First-principles data

CAM-B3LYP predicts that C8H6S2 [P21/c] (+2.4% shear strain between [001] and [010]) has a computed lowest direct bandgap of 6.282 eV.
HSE06+D3 predicts that N2O (nitrous oxide) [#62] has a computed VBM–CBM gap of 7.6 eV.
r2SCAN+U predicts that BiNiO3 (bismuth nickelate) [#146] has a conduction-band effective mass of 2.00 m0.
r2SCAN with HSE06's shift predicts that melt-quenched amorphous germanium-antimony-tellurium (12 at.% Ge, 11 at.% Sb and 77 at.% Te) (remark: a learned potential made the glass) has an index of refraction at 1550 nm of 4.865.